First-principles data

Task: estimate the r²SCAN+U result for Na2BiCuF8 (P-1).
Answer: magnetic moment 0.00 μB per formula unit

Q: What does r²SCAN+U give for K2Mn7Fe4O20(OH)2 (C2/m)?
A: The magnetic moment is 11.00 μB/formula unit.

Task: estimate the r²SCAN+rVV10 result for KMoO2F (P3121).
Answer: total moment μ_tot 0.00 μB per formula unit

Task: estimate the r2SCAN meta-GGA result for MnVO4 (Imma).
Answer: net magnetic moment 0.00 μB/formula unit

Task: estimate the r²SCAN+U result for Rb2CoF4 (I4/mmm).
Answer: total spin moment 0.00 μB/formula unit

Task: estimate the rev-vdW-DF2 result for MgSnF4 (C2).
Answer: net magnetic moment 0.00 μB per formula unit

Task: estimate the r²SCAN+D3(BJ)-ATM result for vanadium(III) oxide bromide (VOBr) (Pmmn) (remark: other calculations of this phase find no net moment).
Answer: net moment 2.00 μB/formula unit

Task: estimate the r2SCAN meta-GGA result for Rh2Sn (Pnma) (remark: the magnetic order is undecided).
Answer: magnetic moment per formula unit 0.32 μB

Q: What does HSE06 hybrid DFT give for CaZnO2 (Pmc21)?
A: The net moment is 0.00 μB/formula unit.

Q: What does HSE06+D3 give for Mg3SbP (C2/m)?
A: The total spin moment is 0.00 μB/formula unit.

Task: estimate the DFT (PBE) result for HfMn6Sn6 (P6/mmm) (remark: other calculations of this phase find no net moment).
Answer: magnetic moment 12.96 μB per formula unit

Q: What does r2SCAN meta-GGA give for Mn2Co3NiSi2 (P42/mcm)?
A: The magnetic moment is 10.61 μB/formula unit.

Q: What does LDA (VWN) give for PdNi2In (P4/mmm)?
A: The net magnetic moment is 0.38 μB per formula unit.

Task: estimate the r2SCAN meta-GGA result for HfMo2 (I4/mmm).
Answer: magnetic moment 0.00 μB per formula unit

Q: What does r²SCAN+rVV10 give for Sn2TeS (P21/m)?
A: The magnetic moment is 0.00 μB/formula unit.

Q: What does DFT-LDA give for MnNiB2P2 (Pm) (remark: another spin order may be lower)?
A: The total magnetic moment per formula unit is 1.64 μB.

Q: What does DFT (PBEsol) give for CrHfCN (P4/mmm) (remark: another spin order may be lower)?
A: The magnetic moment per formula unit is 2.14 μB.

Task: estimate the DFT (PBE) result for V2SnPbH2 (Pmm2) (remark: another spin order may be lower).
Answer: magnetic moment 3.59 μB/formula unit

Task: estimate the DFT-LDA result for AgIBr (Cm).
Answer: magnetic moment 0.00 μB per formula unit

Q: What does r²SCAN+rVV10 give for AgZnInSe3 (Cm)?
A: The net moment per formula unit is 0.00 μB.

Q: What does r2SCAN meta-GGA give for Gd3ZrO (P-4m2)?
A: The magnetic moment is 0.00 μB/formula unit.

Task: estimate the RPBE result for ferrosilite (iron(II) metasilicate) (Pbca) (remark: in its own antiferromagnetic order).
Answer: total magnetic moment 0.00 μB per formula unit

Task: estimate the r2SCAN meta-GGA result for BiInTeSe2 (R3m).
Answer: total magnetic moment 0.00 μB per formula unit

Task: estimate the r2SCAN meta-GGA result for BaSi2S5 (P31m).
Answer: total magnetic moment 0.00 μB/formula unit

Q: What does r²SCAN+rVV10 give for Mn3Sb2S6 (Cmc21)?
A: The total magnetic moment is 0.00 μB/formula unit.

Q: What does r2SCAN meta-GGA give for HgPdS2 (P21/c)?
A: The net moment is 0.00 μB/formula unit.

Task: estimate the r2SCAN meta-GGA result for CaPdO2 (C2/m).
Answer: net magnetic moment 0.00 μB/formula unit

Task: estimate the r2SCAN meta-GGA result for CsYO2 (P63mc).
Answer: net moment per formula unit 0.00 μB

Q: What does r²SCANh give for SrNb2O4 (Pbcm)?
A: The magnetic moment is 0.00 μB per formula unit.

Task: estimate the RPBE result for spinel lithium manganese(III,IV) oxide.
Answer: total magnetic moment 5.00 μB per formula unit

Q: What does DFT (PBEsol) give for MnFe8Ru3Pd4 (P4mm) (remark: doubtful; another spin order may be lower)?
A: The magnetic moment is 14.52 μB per formula unit.

Q: What does revPBE+D3 give for chromium gallium carbide (Cr2GaC) (P63/mmc) (remark: in its own antiferromagnetic order)?
A: The total magnetic moment per formula unit is 0.00 μB.